[DFT-r2SCAN] Pd5Cu3 in Cmmm: nearest neighbours (Pd–Cu) = 2.60 Å, nearest neighbours (Pd–Pd) = 2.68 Å
[DFT-r2SCAN] Ni2In-type CaF2: nearest neighbours (Ca–F) = 2.23 Å
[r2SCAN+U] brannerite-type CuV2O6 in C2/m, #12: nearest neighbours (V–O) = 1.65 Å, nearest neighbours (Cu–O) = 1.89 Å
[r2SCAN+rVV10] monoclinic KTl2RuBr8 in P2/m, #10: nearest neighbours (Ru–Br) = 2.47 Å, nearest neighbours (Tl–Br) = 2.93 Å, nearest neighbours (K–Br) = 3.24 Å
[DFT-r2SCAN] Fe2TaGe in Fm-3m: nearest neighbours (Fe–Ge) = 2.57 Å, nearest neighbours (Fe–Ta) = 2.57 Å
[DFT-r2SCAN] monoclinic Y2Pd3Ga9 in C2/c, #15: nearest neighbours (Pd–Ga) = 2.57 Å, nearest neighbours (Y–Ga) = 3.02 Å
[DFT-r2SCAN] hexagonal NaLa2(CO3)3F in P-6m2, #187: nearest neighbours (C–O) = 1.28 Å, nearest neighbours (La–F) = 2.38 Å, nearest neighbours (Na–O) = 2.38 Å
[DFT-r2SCAN] tetragonal La2AgGa3Al4 in P-4m2, #115: nearest neighbours (Ga–Al) = 2.52 Å, nearest neighbours (Ag–Al) = 2.60 Å, nearest neighbours (La–Ga) = 3.32 Å
[r2SCAN+rVV10] hexagonal Ca2Zn2I in P6_3/mmc, #194: nearest neighbours (Zn–Zn) = 2.48 Å, nearest neighbours (Ca–Zn) = 3.11 Å, nearest neighbours (Ca–I) = 3.41 Å
[DFT-r2SCAN] tetragonal YTi2Pt9 in P4/mmm, #123: nearest neighbours (Ti–Pt) = 2.71 Å, nearest neighbours (Pt–Pt) = 2.75 Å, nearest neighbours (Y–Pt) = 2.82 Å
[DFT-r2SCAN] CaNiAs in P-6m2: nearest neighbours (Ni–As) = 2.30 Å, nearest neighbours (Ca–Ni) = 3.12 Å
[DFT-r2SCAN] monoclinic MgPdSn2 in P2_1/m, #11: nearest neighbours (Pd–Sn) = 2.78 Å, nearest neighbours (Mg–Pd) = 2.88 Å
[DFT-r2SCAN] tetragonal TiNiIr2 in P4/mmm, #123: nearest neighbours (Ni–Ir) = 2.64 Å, nearest neighbours (Ti–Ir) = 2.64 Å
[r2SCAN+rVV10] Sb3Se4 in C2/m: nearest neighbours (Sb–Se) = 2.67 Å
[DFT-r2SCAN] NbPt2Zn in P4/mmm: nearest neighbours (Pt–Zn) = 2.68 Å, nearest neighbours (Nb–Pt) = 2.82 Å
[DFT-r2SCAN] triclinic Ag5F7 in P-1, #2: nearest neighbours (Ag–F) = 2.12 Å